DFT results

Crystal; Symmetry; Functional; Result
orthorhombic BiAlSn₂O₈; Immm; r²SCAN; "unit cell volume 280.1 Å³; number of formula units Z 2"
CdCl2-type NiI2; R-3m; PBE+U; "unit-cell volume (hexagonal axes, Z = 3) 321.1 Å³; volume per atom 35.68 Å³"
tetragonal Nb₂CuZn₅; P4/mmm; r²SCAN; "unit cell volume 117.3 Å³; number of formula units Z 1; volume per atom 14.66 Å³"
rhombohedral In₅P₂As₂Sb; R3m; r²SCAN+SOC; "unit cell volume (hexagonal axes) 858.6 Å³; number of formula units Z 3"
trigonal WO₃; P3̄; r²SCAN; "conventional cell volume 515.3 Å³; number of formula units Z 6"
monoclinic ordered Zr₀.₅Ti₀.₅Si₀.₇₅Ge₀.₂₅Te; Cc; GGA-PBEsol; cell volume V (48 atoms) 954.3 Å³
tetragonal MgLa₂InN; P4/mmm; HSE; "volume of the unit cell 119.5 Å³; number of atoms in the cell 5"
Mg4Pt2PdAu; R-3m; DFT-LDA; volume of the unit cell (hexagonal axes, Z = 3) 369.5 Å³
cubic Li₂HgBi; F4̄3m; r²SCAN+SOC; "unit cell volume 365.7 Å³; number of formula units Z 4"
Mo3IrAgAl3; P3m1; GGA-PBEsol; volume of the conventional unit cell (Z = 1) 129.4 Å³
monoclinic Cu₂TiSe₃; C2/m; r²SCAN+rVV10; "volume of the conventional unit cell 458.6 Å³; number of atoms in the cell 24"
tetragonal La₁₆VCu₁₅Sb₃₂; I4̄2m; r²SCAN+rVV10; "unit-cell volume 3183 Å³; number of formula units Z 2; volume per atom 24.87 Å³"
hexagonal Au₅Cu; P6̄2m; PET-OMat-S (machine-learned potential); "volume of the unit cell 102.4 Å³; number of atoms in the cell 6"
tetragonal CdZn₃O₄; P4̄m2; BLYP; "volume of the unit cell 110.3 Å³; number of formula units Z 1"
monoclinic MgFeSe₂; Cm; PET-OMat-S (machine-learned potential); volume of the unit cell (24 atoms) 601.8 Å³
tetragonal GaAgTe₂; P4̄2₁m; PET-OMat-S (machine-learned potential); volume of the unit cell (Z = 2) 214.6 Å³